When CaPd2O2(SeO4) (P-1) is calculated with r2SCAN, the conventional cell volume (80 atoms) is 1137 Å³.